Calculated properties

DFT-PBEsol run on trigonal C2GeSi2Sn in No. 156 finished: unit cell volume (6 atoms) = 92.38 Å³
r2SCAN+SOC run on tetragonal AuIn3Sb2Te2 in No. 115 finished: unit cell volume = 274.2 Å³, number of formula units Z = 1
r2SCAN+rVV10 run on HfSiS in P4/nmm finished: unit cell volume (Z = 2) = 99.00 Å³, volume per atom = 16.50 Å³
r2SCAN+U run on Cu6FeO8 in Fm-3m finished: unit cell volume (60 atoms) = 743.4 Å³